Calculated properties

## Al3 Ga1 O6 (space group R-3), Ga_i center
HSE06 results
transition level (3+/+) above Ev: 5.39 eV
transition level (3+/+) below Ec: 1.49 eV